In7PAs6 (R3m), -1% uniaxial strain along [11-20] | HISS | volume: 27.3 Å^3/atom